Computed values

Within r²SCAN, Mg3NiAl3Si2 (space group P-62m) is found to have an optical dielectric constant (real part, 633 nm) of 3.7 and an optical dielectric constant (imaginary part, 633 nm) of 38.
Co3Al (space group Fm-3m) was studied in r²SCAN, where its optical dielectric constant (real part, 633 nm) equals -18 and its optical dielectric constant (imaginary part, 633 nm) equals 14.